First-principles data

[DFT-HSE06] YBi(AsO4)2 in I-4m2, no. 119: high-frequency dielectric constant ε_∞ = 3.70, optical refractive index = 1.92, Δn = 0.114, electronic zero-frequency reflectivity R(0) = 0.100, electronic polarisability = 18.5 Å³ per formula unit
[DFT-r2SCAN] Mg2Ir5ZnP2 in P4/mbm, no. 127: V/N = 14.5 Å³ per atom
[r2SCAN+rVV10] HfS3/MoSTe vdW heterojunction (remark: unreliable, as it has next to no gap): E_bind = 18.03 meV Å⁻², van der Waals gap = 3.639 Å, interface dipole Δ = 0.284 eV
[AM05] ScAgGa in P-6m2: N(E) within ~0.2 eV of E_F = 0.736 states/eV per atom, average Fermi velocity = 4.291 10⁵ m/s